Q: What does r2SCAN give for Nb2 Pd1 Ta2 (space group I4/mmm)?
A: The bare intraband plasma frequency ħω_p is 4.68 eV, the minimum unscreened ħω_p over polarizations is 4.03 eV, the lowest plasmon energy is 12.82 eV, the plasmonic FOM (−Re ε/Im ε) at 633 nm is 0.29, the solar-weighted absorptance of an optically thick sample is 33 % and the T_lum (film thickness 10 nm) is 18 %.

Task: estimate the r2SCAN+rVV10 result for C6H12MnN8O2 (space group C2/c).
Answer: electron effective mass 5.70 m_0

Q: What does WC give for a neutral platinum vacancy defect (VPt) (next to 5 Cu, 1 Ni and 6 Pt) in Cu4 Ni1 Pt3 (space group Amm2) (32-atom supercell, referenced to the pure elements) (remark: doubtful: it includes the strain energy of another functional's geometry)?
A: The defect formation energy is 1.73 eV.

Task: estimate the r2SCAN result for ScCo2Si2 (space group I4/mmm).
Answer: G-modulus 106 GPa, Young's modulus (Y) 263 GPa, Poisson's coefficient ν 0.24, crystal density 5.43 g cm⁻³, bulk modulus B 172 GPa and universal anisotropy factor AU 0.10

Task: estimate the r2SCAN result for Nd1 O8 Rb1 W2 (space group C2/c) (for T = 600 K).
Answer: frequency ω at which the normalized cumulative κL of 100 nm grains reaches 50% 59 cm^-1 and frequency ω at which the normalized cumulative κL of 100 nm grains reaches 90% 454 cm^-1

Task: estimate the HSE06 with spin–orbit coupling result for the Si–Si0.59375Ge0.40625 heterointerface (substrate: Si0.25Ge0.75(001)).
Answer: ΔEc (Si0.59375Ge0.40625 relative to Si) 0.340 eV, ΔEv (Si relative to Si0.59375Ge0.40625) -0.195 eV, calculated band gap of Si 0.627 eV and calculated band gap of Si0.59375Ge0.40625 0.772 eV

Q: What does HSE06 give for a complex of a zinc vacancy defect and tin substituting for zinc (VZn–SnZn) in B4 ZnO?
A: The E_bind (positive if bound) for Sn(Zn) (q = +2) + v(Zn) (q = 0) -> (Sn(Zn)-v(Zn)) (q = +2) is 0.91 eV, the E_bind (positive if bound) for Sn(Zn) (q = +2) + v(Zn) (q = -1) -> (Sn(Zn)-v(Zn)) (q = +1) is 1.59 eV and the E_bind (positive if bound) for Sn(Zn) (q = +2) + v(Zn) (q = -2) -> (Sn(Zn)-v(Zn)) (q = 0) is 2.21 eV.

Experiment gives unstrained ZnSe (wurtzite, P63mc) a band gap of 2.8 eV (0 K, direct).
Q: What does GW (G₀W₀@HSE06) give for wurtzite ZnSe (uniaxial strain ∥ [1-100]: -1.5%)?
A: The calculated smallest valence-to-conduction band gap at the same k-point is 2.844 eV.

Q: What does HSE06 give for Cl9 Cu2 Rb3 Sr1 (space group P-3m1)?
A: The calculated minimum vertical gap between the valence and conduction bands is 1.39 eV.

Q: What does r2SCAN+rVV10 give for Mg1 O8 Pb2 Sn2 Zn7 (space group P1)?
A: The crystal density is 6.85 g cm⁻³ and the formation energy ΔEcp relative to the most competing phases is 114 meV per atom.

Q: What does PBEsol give for La3 O6 Y1 (space group Cm)?
A: The mean high-frequency relative permittivity is 4.813 and the directionally averaged long-wavelength refractive index is 2.194.

Q: What does r2SCAN give for LaAuO2 (space group R-3m)?
A: The magnetic moment is 0.00 Bohr magnetons per atom.

Q: What does r2SCAN give for Mg1 Mn1 Mo2 N4 (space group P2/c)?
A: The nearest-neighbour Mo–N distance is 2.11 Å, the nearest-neighbour Mn–N distance is 2.15 Å and the nearest-neighbour Mg–N distance is 2.18 Å.

Task: estimate the r2SCAN result for Ge2 Ir1 (space group Pnnm).
Answer: ΔHf -0.23 eV/atom

Q: What does r2SCAN+rVV10 with HSE06 band edges give for P212121 KAs(001) on F-43m InSb(100)?
A: The ΔEv (KAs relative to InSb) is -0.817 eV and the ΔEc (KAs relative to InSb) is 0.441 eV.

Task: estimate the PBEsol result for Ta4GeSi7 (space group P4mm).
Answer: lowest zone-center optical phonon frequency (negative if imaginary) 120.3 cm^-1, ab-plane electron-phonon resistivity at 300 K 9.362 μΩ-cm, c-axis electron-phonon resistivity at 300 K 12.55 μΩ-cm, λe-ph 0.278 and electron MFP at 300 K 13.41 nm